DFT results

At the BLYP level, TaMoCN (P3m1, trigonal) shows a theoretical energy band gap of 0.00 eV.
According to HSE06+D3, BaGeOTeS (P212121, orthorhombic) has an atomic volume of 25.2 Å³ per atom.
According to DFT (PBE), La2Tb3Mg3 (Pn-3m, cubic) has an incompressibility of 37 GPa.
At the r2SCAN meta-GGA level, Na2ScTl (Fm-3m, cubic) shows a magnetic moment per atom of 0.00 μB/atom.
According to r2SCAN meta-GGA, EuPS3 (P21/c, monoclinic) has a ρ of 3.97 g/cm3, a ΔE vs. competing phases of -63 meV per atom and a cohesive energy E_c of 4.18 eV/atom.
According to r²SCAN+U, Co3BO6 (P21, monoclinic) has a theoretical smallest direct gap of 0.70 eV.
At the GFN1-xTB (tight binding) level, Pb6Sn2Se3Te5 (Amm2) (+1% biaxial strain in the (001) plane, other dimensions held) shows a strain energy E_s of 5.019 meV per atom and an avg. in-plane stress (+ = tension) of 2.872 GPa.
At the r2SCAN meta-GGA level, Mn4FeAu (P4/mmm, tetragonal) shows a maximum local moment m_max of 3.94 μB, a saturation magnetic polarisation J_s of 0.00 T and a magnitude of the spin polarisation of the Fermi-level density of states of 0.0 %.
At the r²SCAN+U level, Sr2NbVO6 (I4/m, tetragonal) shows a ρ of 5.54 g/cm3 and a ΔE vs. competing phases of -67 meV per atom.
At the PBE against the same structure level, thorium(IV) chloride (I41/amd, tetragonal) (compare: structure) shows a ΔE_PBE relative to the trial's reported lower-energy structure of 9 meV per atom.
At the r²SCAN+rVV10 level, lithium hydrogen sulfide (R3m, rhombohedral) shows a magnetic moment per atom of 0.00 μB/atom.
At the r2SCAN meta-GGA level, hexagonal rubidium antimonide shows an enthalpy of formation of -0.51 eV/atom.
According to HSE06 hybrid DFT, LiReN2 (R3m) has a theoretical smallest direct gap of 2.95 eV.
At the DFT (PBE) level, a Vac_{Sb} (q = 0) center in Mo6GaSb (Pm-3, cubic) (32-atom simulation cell) shows a density of electronic states g(E) within roughly 0.4 eV on either side of the Fermi level of 0.540 states/eV per atom.
At the r2SCAN meta-GGA level, KSbP2S6 (Pc, monoclinic) shows an enthalpy of formation of -0.57 eV/atom.
At the SevenNet-l3i5 (machine-learned potential) level, Nb4Ag (I4/mmm, tetragonal) (remark: doubtful: it relaxed to a cell whose proportions differ from the given one's by over 8%) shows a Hill shear modulus of 35.78 GPa, a Hill Young's modulus E_H of 100.3 GPa, an elastic constant C11 of 201.1 GPa, an elastic constant C12 of 152.1 GPa, an elastic constant C13 of 153.6 GPa and an elastic constant C33 of 200.9 GPa.
According to r²SCAN+D3(BJ), TiBr3Cl (C2) has an atomic volume of 28.3 Å³ per atom.
According to BLYP, zinc-blende boron arsenide ((111)-plane biaxial strain: -1.6%) has a theoretical energy band gap of 1.38 eV. Measurements on unstrained BAs (zincblende, F-43m) find a band gap of 1.82 eV.
At the r2SCAN meta-GGA level, Hf2TlC (P63/mmc) shows a ρ of 13.41 g/cm3, a cohesive energy E_c of 6.33 eV/atom and a DOS at the Fermi level of 0.23 per eV per atom. In experiments on Hf2TlC (P63/mmc), the density is 13.65 g/cm³ (M2AX (211 MAX phase), theoretical density from lattice parameters).
According to DFT (PBEsol), D022 TiAl3 (I4/mmm) (at 6 GPa) (remark: without LO-TO splitting) has a highest phonon wavenumber at q = 0 (without LO–TO splitting) of 375 cm-1.
At the r2SCAN meta-GGA level, barium manganese arsenide (I4/mmm, tetragonal) shows an electron band mass of 0.38 m_e.
At the revPBE level, aluminum arsenide (P = 1 GPa) shows an electron band mass of 0.31 m_e. Experimentally, AlAs (F-43m) at ambient pressure has an electron mass of 0.71 m_e (low temperature).
At the r2SCAN meta-GGA level, cuprous chloride (I41/amd, tetragonal) shows an enthalpy of formation of -0.54 eV/atom. As measured, CuCl (zincblende, F-43m) has a formation enthalpy of -134.7 kJ/mol (298 K).
At the DFT (PBEsol) level, TiWAlC (P-6m2, hexagonal) shows a ρ of 8.518 g/cm3, an average nearest-neighbour interatomic distance of 2.267 Å, a lattice parameter a of 3.000 Å, a length of lattice vector c of 13.55 Å and an average Ti-site bond length (3 nearest neighbors) of 2.072 Å.
At the PBE+D3(BJ) level, an atomically thin sheet of TaAsBr (R3m, rhombohedral) (3-layer slab) (remark: doubtful) shows a work function Φ of 3.87 eV.
At the SevenNet-0 (machine-learned potential) level, yttrium monoselenide (Fm-3m, cubic) (in the YS lattice) (remark: without LO-TO splitting) shows a highest phonon wavenumber at q = 0 (without LO–TO splitting) of 222 cm-1.
According to r²SCAN+rVV10 with independent particles and HSE06's gap, Rb2Sn2S5 (Cmcm, orthorhombic) has an optical absorption coefficient α at 589 nm of 0.00 per μm.
At the r2SCAN meta-GGA level, RaSrHf2O6 (Cmcm, orthorhombic) shows a ρ of 8.81 g/cm3, a ΔE vs. competing phases of 23 meV per atom and a cohesive energy E_c of 6.89 eV/atom.
According to r2SCAN meta-GGA, Pa3Sb4 (I-43d, cubic) (remark: the magnetic order is undecided) has a maximum local moment m_max of 0.88 μB, a saturation magnetic polarisation J_s of 0.18 T, a magnitude of the spin polarisation of the Fermi-level density of states of 98 % and a magnetic energy difference ΔE = E_other − E_FM (lowest-energy other order) of 2 meV per magnetic atom.
At the G0W0 with spin-orbit coupling level, RbMgPS4 (I222, orthorhombic) shows a theoretical energy band gap of 5.21 eV.
At the DFT (PBE) level, Ba2PtAu (Fm-3m, cubic) (ISPIN = 1) shows an enthalpy of formation of -0.72 eV/atom.
At the r2SCAN meta-GGA level, Pd9Al16 (Fm-3m, cubic) shows a plasma energy (minimum over polarisation directions) of 5.89 eV, a flat-surface absorptance averaged over the solar spectrum of 22 %, a LSPR quality factor −ε′/ε″ (λ = 633 nm) of 2.73, a R at 633 nm of 85 %, a luminous transmittance in daylight (10 nm film) of 54 % and a reflectance difference between polarizations at 633 nm of 0 points.